First-principles data

compound  theory  remark  result
Fm-3m Pd(100) on I4mm BaSrTi2O6(100) [perovskite (110)], fit 3  r²SCAN+rVV10  this method failed a lab check: work of separation  work of separation 1.23 J/m²
film of cubic RbF(100) on tetragonal AlInP2(100) [zincblende (110)], lattice match 2  r²SCAN+rVV10  -  work of separation 0.400 J/m²; shortest distance across 2.19 Å; interface dipole -2.76 eV
film of rhombohedral RbLaO2(0001) on orthorhombic AlGaN2(110) [wurtzite (10-10)]  r²SCAN+rVV10  -  work of separation 0.254 J/m²; shortest distance across 3.23 Å; interface dipole -1.48 eV
P63/mmc Ti3SiC2(0001) on P63/mmc Ru(0001), fit 2  r²SCAN+rVV10  -  work of separation 5.48 J/m²; shortest distance across 2.46 Å; contact potential -0.313 eV
film of tetragonal InGaP2(100) [zincblende (110)] on cubic Na2Se(110)  r²SCAN+rVV10  -  work of separation 0.589 J/m²; shortest distance across 2.75 Å; interface dipole 1.39 eV
film of cubic GaSb(110) on tetragonal CuGaTe2(110)  r²SCAN+rVV10  -  work of separation 1.14 J/m²; shortest distance across 2.51 Å; interface dipole -0.05 eV
P-4m2 InGaP2(112) [zincblende (110)] on F-43m AlP(110)  r²SCAN+rVV10  -  work of separation 2.10 J/m²; shortest distance across 2.35 Å; interface dipole -0.07 eV
film of hexagonal Ni3N(0001) on cubic LaMg3(111)  r²SCAN+rVV10  -  work of separation 3.58 J/m²; shortest distance across 2.05 Å; contact potential 2.47 eV
Pm-3m YPt3(111) on Pm-3m LaCd(111)  r²SCAN+rVV10  -  work of separation 3.20 J/m²; shortest distance across 2.76 Å; contact potential 0.486 eV
film of cubic AuZn(110) on cubic YPt2(110)  r²SCAN+rVV10  -  work of separation 2.88 J/m²; shortest distance across 2.46 Å; contact potential 0.57 eV
Nb(110) on C-ended Ti3AlC(001) (antiperovskite structure)  r²SCAN+rVV10  -  work of separation 3.99 J/m²; work of adhesion (at most twice the metal's surface energy) 3.99 J/m²; contact angle 52.5 degrees; spacing 1.81 Å
Ir(001) on NiSi2(110) (fluorite structure)  r²SCAN+rVV10  this method failed its lab check  work of separation 4.82 J/m²; work of adhesion (at most twice the metal's surface energy) 4.82 J/m²; contact angle 69 degrees